evGW0 gives beta-Ca2SiO4 [P21/c] a theoretical band gap of 8.23 eV.

HSE06 gives monoclinic Br12OsS2 [C2/m, no. 12] (1 GPa) a theoretical band gap of 1.20 eV.

HSE06 predicts that orthorhombic magnesium metaborate [Pbcn, no. 60] has a theoretical band gap of 7.04 eV.

HSE06 gives Ge [P43212] a theoretical band gap of 0.94 eV.

HSE06 gives rhombohedral Al2As3Bi2In3 [R3m, no. 160] (with the lattice vectors of In3Al2As3Sb2) a theoretical band gap of 0.00 eV.

r²SCAN+rVV10 predicts that BaBi2Se4 [R-3m] has a theoretical band gap of 0.84 eV.

HSE06 gives tetragonal Co3Ni2Pt2Ru [P-4m2, no. 115] (4 GPa) a theoretical band gap of 0.00 eV.

PBEsol+DMFT gives the (100) surface of Co2B [I4/mcm] (7.4 Å film) a theoretical band gap of 0.00 eV. Experiment gives bulk Co2B (I4/mcm) a band gap of 0 eV (a metal, no gap).

MGGAC predicts that tetragonal ordered Sn0.1Ge0.3Si0.6 [I-4m2, no. 119] (under uniaxial strain of -3% in the [110] direction) has a theoretical band gap of 0.61 eV.

r²SCAN0 gives YAlN2 [C2/m] a theoretical band gap of 2.99 eV.

HSE06 gives orthorhombic Co2Mo4NiRu [Pmm2, no. 25] a theoretical band gap of 0.00 eV.

HSE06 gives BaEuI2Br2 [P2/c] a theoretical band gap of 3.68 eV.

HSE06 gives trigonal ordered Si0.5Sn0.5 [P3m1, no. 156] (under biaxial strain of -2.25% in the (0001) plane) a theoretical band gap of 0.95 eV.

HSE06+D3(BJ) predicts that HfSn4S8Se2 [C2/m] (+1.5% biaxial strain in the (001) plane) has a theoretical band gap of 1.39 eV.

GW (G0W0 from HSE06) gives triclinic O11Sc2Si4 [P-1, no. 2] (under uniaxial strain of -0.8% in the [100] direction) a theoretical band gap of 7.68 eV.

r²SCAN+rVV10 predicts that rhombohedral CoMgSb2 [R-3m, no. 166] has a theoretical band gap of 0.00 eV.

r2SCAN predicts that monoclinic Al9Pt3Y2 [C2/c, no. 15] has a theoretical band gap of 0.00 eV.

HSE06 gives triclinic FO11V6 [P1, no. 1] a theoretical band gap of 1.44 eV.

HSEsol predicts that monoclinic fluorine peroxide [C2, no. 5] has a theoretical band gap of 6.66 eV.

HSE06 gives rhombohedral PTe2V2 [R-3m, no. 166] a theoretical band gap of 0.00 eV.

r²SCAN+rVV10 predicts that rhombohedral Br6NaTa [R-3, no. 148] has a theoretical band gap of 2.21 eV.

r²SCAN+rVV10 gives hexagonal aluminium monotelluride [P63/mmc, no. 194] a theoretical band gap of 1.08 eV.

PBEsol gives CoFeBi2O8 [Cmmm] (at 1.5 GPa) a theoretical band gap of 0.00 eV.

HSE06 predicts that TbCdCr2O8 [I-4m2] (remark: 4f levels left out) has a theoretical band gap of 1.44 eV.

rMS-RPBEl gives triclinic AlC4Cs2InO12 [P-1, no. 2] a theoretical band gap of 3.96 eV.

DD-RSH-CAM with spin-orbit coupling gives chalcopyrite zinc silicon diarsenide a theoretical band gap of 1.68 eV. In the lab, it shows a band gap of 1.7 eV (chalcopyrite, 298 K).

PBEsol predicts that trigonal CdLiO2Rb [P3m1, no. 156] has a theoretical band gap of 1.24 eV.

HSE06 gives tetragonal CdO2S12Sn4Sr4Zn [P-4, no. 81] a theoretical band gap of 3.16 eV.

HSE06 predicts that monoclinic CeN4Rb2U [P2/m, no. 10] has a theoretical band gap of 2.55 eV.

r²SCAN+rVV10 predicts that NTi2Zn MAX phase (under uniaxial strain of +1.2% in the [1-100] direction) has a theoretical band gap of 0.00 eV.

r2SCAN predicts that tetragonal FeNi5Pd2 [I4/mmm, no. 139] has a theoretical band gap of 0.00 eV.

HSE06 gives cubic IrPb2 [Fm-3m, no. 225] (with the lattice vectors of IrSn2) a theoretical band gap of 0.00 eV.